Simulation summary

crystal; symmetry; system; theory; remark; result
Cs3InCl6; R-3; -; DFT (PBEsol); -; "hole mass (harmonic mean over directions) 2.798 m_e; elastic constant C11 25.68 GPa; elastic constant C12 14.84 GPa; elastic constant C13 9.20 GPa; elastic constant C33 16.51 GPa; elastic constant C44 3.45 GPa"
hcp Ar; P63/mmc; -; SCAN; doubtful; hole mass (harmonic mean over directions) 3.894 m_e
HgGa2Se2Te2; C2; -; rMGGAC; -; hole mass (harmonic mean over directions) 0.342 m_e
Mg3ZnS2Te2; Pmm2; -; DFT (r2SCAN); doubtful; hole mass (harmonic mean over directions) 0.763 m_e
Li2TeI6; R-3; sheet, 1 layer; rVV10; -; hole mass (harmonic mean over directions) 0.603 m_e
InSbSSe2; P3m1; isolated sheet, 2-layer-thick film; r2SCAN+D3(BJ); -; hole mass (harmonic mean over directions) 0.438 m_e
Hf2FePtSb2; I-42d; (001) biaxial strain, ε = +2.4%; DFT (PBEsol); -; "hole mass (harmonic mean over directions) 0.392 m_e; energy relative to the unstrained cell 18.84 meV/atom; mean in-plane stress, positive in tension 6.235 GPa"
BaInSnH; P3m1; -; DFT (PBEsol); -; hole mass (harmonic mean over directions) 0.088 m_e
MgCd3Sn2O8; Pm; -; DFT (PBEsol); doubtful; hole mass (harmonic mean over directions) 2.658 m_e
KH2MnPO5; Pmn21; -; DFT (PBEsol); "not the ground state; doubtful"; hole mass (harmonic mean over directions) 2.436 m_e
InNbO4; P2/c; under uniaxial strain of +0.5% in the [010] direction; DFT (PBEsol); doubtful; hole mass (harmonic mean over directions) 1.961 m_e
Ca3Al2Se6; R3; -; optB86b-vdW; -; hole mass (harmonic mean over directions) 2.727 m_e
InGaAl2P4; R3m; -; rSCAN; -; hole mass (harmonic mean over directions) 0.323 m_e
AgAuZnSiS4; I-4; (001) biaxial strain, ε = +1%; GLLB-SC; doubtful; hole mass (harmonic mean over directions) 1.047 m_e
NaAlP2Se3S3; P1; -; optB88-vdW; -; hole mass (harmonic mean over directions) 1.120 m_e
NaBaTiBiO6; F-43m; -; SCAN+rVV10; doubtful; hole mass (harmonic mean over directions) 1.320 m_e